{"compound": "Tl on a ZnTe(001) substrate", "method": "DFT-r2SCAN", "interfacial energy γ [J m-2]": 0.18}
{"compound": "GdSi on a 3C-SiC(100) substrate", "method": "DFT-r2SCAN", "interfacial energy γ [J m-2]": 1.95}
{"compound": "YIn on a SiGe(110) substrate", "method": "DFT-r2SCAN", "interfacial energy γ [J m-2]": -0.27}
{"compound": "AuPb2 on AlN(0001)", "method": "DFT-r2SCAN", "interfacial energy γ [J m-2]": 2.03}
{"compound": "ScNi2 on a Si(100) substrate", "method": "DFT-r2SCAN", "interfacial energy γ [J m-2]": 0.09}
{"compound": "NbSi2 on a Ga2AsP(110) substrate", "method": "DFT-r2SCAN", "interfacial energy γ [J m-2]": 1.27}
{"compound": "YRh on a Ge(111) substrate", "method": "DFT-r2SCAN", "interfacial energy γ [J m-2]": -0.18}
{"compound": "LaSi on Si(110), with segregated Bi", "method": "DFT-r2SCAN", "interfacial energy γ [J m-2]": 0.59}
{"compound": "Co2Si on a ZnSe(001) substrate", "method": "DFT-r2SCAN", "interfacial energy γ [J m-2]": 1.74}
{"compound": "ZrIr2 on β-Ga2O3(001)", "method": "DFT-r2SCAN", "interfacial energy γ [J m-2]": -0.23}
{"compound": "Ir on an InP(100) substrate", "method": "DFT-r2SCAN", "interfacial energy γ [J m-2]": 0.40}
{"compound": "PdSn4 on β-Ga2O3(001)", "method": "DFT-r2SCAN", "interfacial energy γ [J m-2]": 1.09}
{"compound": "NiAs2 on a β-Ga2O3(001) substrate", "method": "DFT-r2SCAN", "interfacial energy γ [J m-2]": 1.53}
{"compound": "MgAg on a 4H-SiC(0001) substrate", "method": "DFT-r2SCAN", "interfacial energy γ [J m-2]": 1.99}
{"compound": "NbAu2 on a diamond(100) substrate", "method": "DFT-r2SCAN", "interfacial energy γ [J m-2]": 3.99}
{"compound": "Os on an InAlAs2(110) substrate", "method": "DFT-r2SCAN", "interfacial energy γ [J m-2]": 1.54}
{"compound": "Pt3Sn on diamond(001)", "method": "DFT-r2SCAN", "interfacial energy γ [J m-2]": 4.47}
{"compound": "Gd3Si5 on an AlGaSb2(001) substrate", "method": "DFT-r2SCAN", "interfacial energy γ [J m-2]": 0.374}
{"compound": "CoSi on a ZnTe(110) substrate", "method": "DFT-r2SCAN", "interfacial energy γ [J m-2]": 1.96}
{"compound": "ZrNi3 on InGaP2(001)", "method": "DFT-r2SCAN", "interfacial energy γ [J m-2]": 0.22}
{"compound": "PtSn4 on a Ga2AsP(110) substrate", "method": "DFT-r2SCAN", "interfacial energy γ [J m-2]": 0.67}
{"compound": "Zr2Si on InGaP2(001)", "method": "DFT-r2SCAN", "interfacial energy γ [J m-2]": -0.17}
{"compound": "TaPd3 on a GaAs(100) substrate", "method": "DFT-r2SCAN", "interfacial energy γ [J m-2]": 0.58}
{"compound": "LaSi2 on BP(001)", "method": "DFT-r2SCAN", "interfacial energy γ [J m-2]": 0.188}